DFT results

| formula | symmetry | method | result |
|---|---|---|---|
| ZnGa₂GeN₄ | #121 | a thermal average over PBEsol's bands (fitted to HSE06's) | m*_cond (electrons, HSE06 bands) 0.208 m₀ |
| SrZnO₂ | #62 | a thermal average over PBEsol's bands (fitted to HSE06's) | m*_cond (electrons, HSE06 bands) 0.354 m₀; HSE06 hole conductivity mass m*_cond 2.083 m₀ |